When Ag2Au2Zn (Cmc21, no. 36) is calculated with DFT-r2SCAN, the energy above the ground-state hull is 51 meV per atom, the cohesive energy (E_coh) is 2.90 eV/atom, the DOS at the Fermi level is 0.24 per eV per atom, the bare Sommerfeld coefficient is 2.85 mJ/(mol K²), the mass density is 13.02 g/cc and the spin-orbit-corrected formation energy per atom is -0.086 eV/atom.

When SrIn4Ga2 (Cmmm, no. 65) is calculated with DFT-r2SCAN, the energy above the ground-state hull is 83 meV per atom, the cohesive energy (E_coh) is 2.68 eV/atom, the DOS at the Fermi level is 0.47 per eV per atom, the bare Sommerfeld coefficient is 7.77 mJ/(mol K²) and the mass density is 6.38 g/cc.

We ran DFT-r2SCAN on BaBe2N2 (I4/mcm, no. 140) and found that its heat capacity at 50 K and constant volume is 16.5 J/(mol K), its heat capacity at 100 K and constant volume is 34.5 J/(mol K), its heat capacity at 200 K and constant volume is 59.5 J/(mol K), its heat capacity at 298 K and constant volume is 79.5 J/(mol K), its heat capacity at 600 K and constant volume is 108.0 J/(mol K) and its heat capacity at 1000 K and constant volume is 118.0 J/(mol K).

We ran PBEsol+DMFT on CoAu2CuSn4 (P3m1, no. 156) and found that its electronic specific heat coefficient is 9.936 mJ/(mol K²).